Simulation summary

Formula, Space group, Case, Method, Remark, Result
trigonal CsGaUI₆, #163, -, r²SCAN+U, -, Cs 5p orbital occupancy per atom 6.0; band center ε_5p − E_VBM of occupied Cs states -8.02 eV; Ga 4s orbital occupancy per atom 1.9; band center ε_4s − E_VBM of occupied Ga states -3.11 eV; Ga 4p orbital occupancy per atom 1.1; U 6d orbital occupancy per atom 2.4
rhombohedral KTlO₂, #166, "interstitial thallium (Tlᵢ), optimal growth conditions for forming the defect", r²SCAN with HSE06 band edges, further charges may be stable, defect formation energy at the valence band maximum (q = +3) -0.37 eV; defect formation energy at the valence band maximum (q = +2) 1.17 eV
Tl2VSe2F, P21/m, -, r²SCAN shifted to the HSE06 gap, -, nb(589 nm) 2.59; refractive index n for 589 nm light polarised nearly normal to the b–c plane 2.83; RI at 589 nm (8° from the c axis) 3.03
monoclinic CsKHfS₃, #15, -, HSE06, -, calculated bandgap energy 3.21 eV
brownmillerite-type Ca₂MnFeO₅, -, -, r²SCAN + SOC, -, magnetic anisotropy energy density 0.82 MJ/m³; MAE 0.28 meV per magnetic atom
hexagonal PrAgPb, #186, -, r2SCAN, -, imaginary part of the interband dielectric function at 3 eV 17; imaginary part of the interband dielectric function at 5 eV 6.3
orthorhombic Mn₂Pt₅Ga, #55, -, r2SCAN, -, enthalpy of formation -0.66 eV/atom
MgO, Fm-3m, Ti on Mg's site, HSE06, -, ε(+2/+1) − Ev 3.08 eV; Ec − ε(+2/+1) 3.46 eV; ε(+1/0) − Ev 4.95 eV; Ec − ε(+1/0) 1.59 eV
Cu3O2(BO3), P21/c, -, r²SCAN+U, -, crystallographic density Dx 5.19 g/cm^3; signed distance to the hull of all other phases (positive above) 46 meV/atom
tetragonal Ta₃W₂Rh, #123, -, r2SCAN, -, spectral reflectance R(λ) at 450 nm 55 %; spectral reflectance R(λ) at 550 nm 64 %; spectral reflectance R(λ) at 633 nm 64 %; spectral reflectance R(λ) at 650 nm 64 %
amorphous Ho1O0.91N0.39 on Si, -, -, dielectric-dependent PBE0, a learned potential made the glass; this method failed its lab check; 4f levels left out, calculated insulator band gap 3.429 eV
monoclinic AgMnInTe₃, #8, for T = 300 K, r²SCAN+rVV10, -, Λ_median of heat-carrying phonons 61 nm; median vg of heat-carrying phonons 1.5 km/s; median relaxation time τ of the heat carriers 32 ps
rhombohedral KRhSe₂, #166, [0001] axis strained uniaxially by +2%, HSE06, -, calculated bandgap energy 1.83 eV
Al(NO3)3·6H2O, C2/c, -, r²SCAN+rVV10, -, zz component of the Al electric-field-gradient tensor in its principal axis system -0.38 ×10²¹ V/m²; EFG asymmetry (Al) 0.50; magnitude of the Al quadrupole coupling constant 1.36 MHz; highest Al NQR frequency 0.389 MHz
triclinic C₁₇H₁₈N₂O₂, #2, -, r²SCAN+rVV10, -, energy separation between the two highest valence bands 0.04 eV
tetragonal Mg₂HgCdS₄, #121, -, r²SCAN+rVV10, -, "r2SCAN-BTE κl ∥ a at 300 K 4.33 W/(m·K); phonon thermal conductivity along b at 300 K from r²SCAN Boltzmann transport calculations 4.33 W/(m·K); lattice thermal conductivity along [001] at 300 K obtained by solving the BTE with r2SCAN force constants 1.90 W/(m·K); r2SCAN BTE mean free path Λ50 at 50% thermal conductivity accumulation at 300 K 14.4 nm; direction-averaged phonon thermal conductivity of the isotopically pure crystal at 300 K from the Boltzmann transport equation with r2SCAN 3.58 W/(m·K); four-phonon contribution to the total scattering rate of heat-carrying phonons at 300 K (BTE, r2SCAN) 25.2 %"